crystal & symmetry & functional & remark & E$_f$ [eV per atom] & lab value \\
\hline
CaO$_2$ & C2/c & DFT-r2SCAN & - & -2.16 & CaO2 (I4/mmm): formation enthalpy -157.4 kcal/mol \\
Zr3Pt4P4 & I-42m & vdW-DF3-opt1 & doubtful: it includes the strain energy of another functional's geometry & -0.80 & - \\
C$_3$CsN$_3$Ru & I$\bar{4}$3m & r2SCAN+rVV10 & - & -0.28 & - \\
Al$_3$Ho & R$\bar{3}$m & DFT-r2SCAN & - & -0.47 & - \\